Computed values

Crystal & Symmetry & Method & Result \\
\hline
Tl2MnGaSe4 & I-4 & r2SCAN+rVV10 & electron density of states mass 3.7 m_e; effective density of conduction states at 300 K 1.8e+20 per cm³; distance to the next conduction band of its spin 0.01 eV; hole mass 2.0 m_e; hole density of states mass 2.5 m_e; effective density of valence states at 300 K 9.8e+19 per cm³ \\
monoclinic K2 Li2 O4 Pd1 & No. 12 & r2SCAN & electron density of states mass 9.1 m_e; effective density of conduction states at 300 K 6.8e+20 per cm³; distance to the next conduction band 0.96 eV; hole mass 5.0 m_e; hole density of states mass 11 m_e; effective density of valence states at 300 K 9e+20 per cm³ \\
tetragonal Ca3 Ga2 O12 Si1 Sn2 & No. 142 & r2SCAN & electron density of states mass 0.38 m_e; effective density of conduction states at 300 K 5.8e+18 per cm³; distance to the next conduction band 1.74 eV; hole mass 3.4 m_e; hole density of states mass 4.0 m_e; effective density of valence states at 300 K 2e+20 per cm³ \\
orthorhombic Al1 Co1 Cu2 O7 Sr2 & No. 46 & r2SCAN+U & electron density of states mass 11 m_e; effective density of conduction states at 300 K 9e+20 per cm³; distance to the next conduction band of its spin 0.00 eV; hole mass 5.5 m_e; hole density of states mass 5.0 m_e; effective density of valence states at 300 K 2.8e+20 per cm³ \\
trigonal Br6 In1 Rb1 Th1 & No. 163 & r2SCAN+rVV10 & electron density of states mass 24 m_e; effective density of conduction states at 300 K 3e+21 per cm³; distance to the next conduction band 0.00 eV; hole mass 33 m_e; hole density of states mass 24 m_e; effective density of valence states at 300 K 2.9e+21 per cm³ \\
Cs3MnCl5 & I4/mcm & r2SCAN+U+rVV10 & electron density of states mass 16 m_e; effective density of conduction states at 300 K 1.7e+21 per cm³; distance to the next conduction band of its spin 0.00 eV; hole mass 6.2 m_e; hole density of states mass 8.4 m_e; effective density of valence states at 300 K 6.1e+20 per cm³ \\
orthorhombic Br4 K1 Na1 Sr1 & No. 74 & r2SCAN+rVV10 & electron density of states mass 0.41 m_e; effective density of conduction states at 300 K 6.6e+18 per cm³; distance to the next conduction band 1.35 eV; hole mass 4.6 m_e; hole density of states mass 4.3 m_e; effective density of valence states at 300 K 2.2e+20 per cm³ \\
C12H8CaN2O6 & P21/c & r2SCAN+rVV10 & electron density of states mass 2.8 m_e; effective density of conduction states at 300 K 1.2e+20 per cm³; distance to the next conduction band 0.06 eV; hole mass 4.5 m_e; hole density of states mass 4.0 m_e; effective density of valence states at 300 K 2e+20 per cm³ \\
monoclinic Cs1 F7 Pb2 Rb2 & No. 12 & r2SCAN & electron density of states mass 0.77 m_e; effective density of conduction states at 300 K 1.7e+19 per cm³; distance to the next conduction band 1.00 eV; hole mass 0.87 m_e; hole density of states mass 1.1 m_e; effective density of valence states at 300 K 3.1e+19 per cm³ \\
AgMgHg2F8 & P-1 & r2SCAN & electron density of states mass 24 m_e; effective density of conduction states at 300 K 2.9e+21 per cm³; distance to the next conduction band of its spin 0.88 eV; hole mass 18 m_e; hole density of states mass 14 m_e; effective density of valence states at 300 K 1.4e+21 per cm³ \\
orthorhombic C11H10Cl2N4OZn & No. 43 & r2SCAN+rVV10 & electron density of states mass 12 m_e; effective density of conduction states at 300 K 1e+21 per cm³; distance to the next conduction band 0.00 eV; hole mass 12 m_e; hole density of states mass 16 m_e; effective density of valence states at 300 K 1.6e+21 per cm³ \\
rhombohedral Ce3 Cs3 Pa1 Se8 & No. 166 & r2SCAN+rVV10 & electron density of states mass 7.6 m_e; effective density of conduction states at 300 K 5.3e+20 per cm³; distance to the next conduction band of its spin 0.00 eV; distance to the conduction bottom of the other spin 0.03 eV; hole density of states mass 12 m_e; effective density of valence states at 300 K 1e+21 per cm³ \\
BaMnO3 & P-6m2 & r2SCAN+U & electron density of states mass 9.7 m_e; effective density of conduction states at 300 K 7.5e+20 per cm³; distance to the next conduction band of its spin 0.00 eV; hole mass 4.4 m_e; hole density of states mass 3.3 m_e; effective density of valence states at 300 K 1.5e+20 per cm³ \\
orthorhombic Ca1 Cu1 La1 Se2 Te1 & No. 63 & r2SCAN+rVV10 & electron density of states mass 1.1 m_e; effective density of conduction states at 300 K 3.1e+19 per cm³; distance to the next conduction band 0.19 eV; hole mass 0.69 m_e; hole density of states mass 1.5 m_e; effective density of valence states at 300 K 4.6e+19 per cm³ \\
monoclinic Pb2 Rb2 Se1 Te2 & No. 12 & r2SCAN+rVV10 & electron density of states mass 0.98 m_e; effective density of conduction states at 300 K 2.4e+19 per cm³; distance to the next conduction band 0.23 eV; hole mass 0.52 m_e; hole density of states mass 1.2 m_e; effective density of valence states at 300 K 3.2e+19 per cm³ \\
monoclinic I4 O2 Rb2 U1 & No. 12 & r2SCAN+rVV10 & electron density of states mass 34 m_e; effective density of conduction states at 300 K 5e+21 per cm³; distance to the next conduction band 0.02 eV; hole mass 1.3 m_e; hole density of states mass 2.6 m_e; effective density of valence states at 300 K 1e+20 per cm³ \\
monoclinic Ac2 Mo1 O6 Sc1 & No. 14 & r2SCAN+U & electron density of states mass 1.8 m_e; effective density of conduction states at 300 K 6e+19 per cm³; distance to the next conduction band of its spin 0.21 eV; hole mass 3.7 m_e; hole density of states mass 4.9 m_e; effective density of valence states at 300 K 2.7e+20 per cm³ \\
K3TlU2Te6 & C2/m & r2SCAN+rVV10 & electron density of states mass 12 m_e; effective density of conduction states at 300 K 1.1e+21 per cm³; distance to the next conduction band of its spin 0.20 eV; hole mass 2.2 m_e; hole density of states mass 3.0 m_e; effective density of valence states at 300 K 1.3e+20 per cm³ \\
monoclinic Fe1 O8 Rb1 S2 & No. 12 & r2SCAN+U & electron density of states mass 22 m_e; effective density of conduction states at 300 K 2.6e+21 per cm³; distance to the next conduction band of its spin 0.04 eV; hole mass 6.9 m_e; hole density of states mass 7.4 m_e; effective density of valence states at 300 K 5.1e+20 per cm³ \\
triclinic F1 K1 O4 S1 Sn1 & No. 2 & r2SCAN & electron density of states mass 1.8 m_e; effective density of conduction states at 300 K 6.2e+19 per cm³; distance to the next conduction band 0.10 eV; hole mass 1.3 m_e; hole density of states mass 1.6 m_e; effective density of valence states at 300 K 4.9e+19 per cm³ \\
cubic Ce1 Cl6 Cs2 Rb1 & No. 225 & r2SCAN+U & electron density of states mass 25 m_e; effective density of conduction states at 300 K 3.1e+21 per cm³; distance to the next conduction band of its spin 0.00 eV; distance to the conduction bottom of the other spin 0.83 eV; hole density of states mass 21 m_e; effective density of valence states at 300 K 2.5e+21 per cm³ \\
Na4Tl3CoO8 & R-3m & r2SCAN & electron density of states mass 0.39 m_e; effective density of conduction states at 300 K 6.2e+18 per cm³; distance to the next conduction band 1.34 eV; hole mass 8.3 m_e; hole density of states mass 16 m_e; effective density of valence states at 300 K 1.6e+21 per cm³ \\
C12H24Al2F12N24Zn3 & R-3 & r2SCAN+rVV10 & electron density of states mass 13 m_e; effective density of conduction states at 300 K 1.2e+21 per cm³; distance to the next conduction band 0.00 eV; hole mass 11 m_e; hole density of states mass 11 m_e; effective density of valence states at 300 K 8.7e+20 per cm³ \\
monoclinic Ba2 Bi2 Cu1 F14 Zn1 & No. 15 & r2SCAN & electron density of states mass 14 m_e; effective density of conduction states at 300 K 1.3e+21 per cm³; distance to the next conduction band of its spin 0.00 eV; distance to the conduction bottom of the other spin 2.59 eV; hole density of states mass 18 m_e; effective density of valence states at 300 K 1.8e+21 per cm³ \\